Calculated properties

Q: What does r²SCAN give for As6GeRe3 [R-3m, #166]?
A: The formation energy from the elements is -0.1 eV per atom.

Task: estimate the GGA-PBE result for anatase HfO2 [I41/amd].
Answer: formation energy from the elements -3.5 eV per atom
Experiment gives HfO2 (phase not stated) a formation enthalpy of -271.5 kcal/mol (298 K).

Q: What does GGA-PBE give for Be2Pt3Tb [P6/mmm, #191]?
A: The formation energy from the elements is -1.0 eV per atom.

Task: estimate the GGA-PBE result for Ba2Bi2Pt [Imm2, #44].
Answer: formation energy from the elements -0.8 eV per atom

Task: estimate the r2SCAN+rVV10 result for Ba2Sc2Ge2O [I4/mmm].
Answer: formation energy from the elements -1.6 eV per atom

Q: What does GGA-PBE give for InNTi3 [Pm-3m, #221]?
A: The formation energy from the elements is -0.9 eV per atom.

Task: estimate the r2SCAN+rVV10 result for Ag2Br6Zr [R-3, #148].
Answer: formation energy from the elements -1.1 eV per atom

Q: What does r²SCAN give for EuGe2-type calcium disilicide?
A: The formation energy from the elements is -0.4 eV per atom.
Measurements on CaSi2 (R-3m) find a formation enthalpy of -0.5217 eV/atom.